{"formula": "Ce(001) on TiN(001) (rock salt structure)", "xc": "r2SCAN+rVV10", "work of separation [J/m²]": 2.12, "work of adhesion (at most twice the metal's surface energy) [J/m²]": 2.12, "contact angle [degrees]": 63, "spacing [Å]": 2.51}
{"formula": "IrGe(001) on top of BAs(110)", "xc": "r2SCAN+rVV10", "remark": "this method failed a lab check: work of separation", "work of separation [J/m²]": 1.77}
{"formula": "Y3Ge5(010) on top of Ge2As2Te5(0001)", "xc": "r2SCAN+rVV10", "remark": "this method failed a lab check: work of separation", "work of separation [J/m²]": 0.758}
{"formula": "Be(0001) on top of Mg2SiO4(100), fit 2", "xc": "r2SCAN+rVV10", "remark": "this method failed a lab check: work of separation", "work of separation [J/m²]": 0.835}